Computed values

Crystal, Space group, Theory, Result, observed
Al1 As1 Ca1 O1, "P6₃mc, hexagonal", mBJ, theoretical direct band gap 3.581 eV, -
O7 P2 Si1, "Pa3̄, cubic", DFT (r2SCAN), energy separation ΔE to the next valence band 0.00 eV, -
Zn2NiSeO6, C2/c, r2SCAN+U and HSE06, frequency ω of the strongest infrared-active mode 438 cm^-1; band strength A of the most intense IR absorption 1132 km/mol; total integrated IR intensity 5787 km/mol; highest infrared-active longitudinal optical mode frequency 755 cm^-1, -
strontium gadolinium molybdenum oxide Sr₂GdMoO₆, "P2₁/c, monoclinic", "r2SCAN+U, quasi-harmonic to first order", directionally averaged coefficient of linear thermal expansion αL at room temperature from r2SCAN+U 7.1 ppm/°C; mean linear thermal expansion coefficient from 300 to 1000 K calculated with r2SCAN+U 8.1 ppm/°C; mode-averaged Gruneisen parameter ⟨γ⟩ at room temperature calculated with r²SCAN+U 1.23; thermal pressure coefficient (∂P/∂T)_V at room temperature (r2SCAN+U) 2.98 MPa/K, -
manganese ruthenium oxide MnRuO₄, "I4₁md, tetragonal", r2SCAN+U, average Bader charge of Mn 2.01 e; average Bader charge of Ru 1.99 e; average Bader charge of O -1.00 e, -
intermetallic Ba₂Cu₂Zn₃, "C2/m, monoclinic", DFT (r2SCAN), electronic DOS at the Fermi energy 0.58 per eV per atom, -
CaTa2O6, C2/m, DFT (r2SCAN), static relative permittivity 12.8, "CaTa2O6 (phase not stated): static permittivity = 21.2 (ceramic, sintered at 1600 C)"
strontium lanthanum copper antimonide SrLaCu₂Sb₂, "P3̄m1, trigonal", r2SCAN+rVV10, formation energy -0.87 eV per atom, -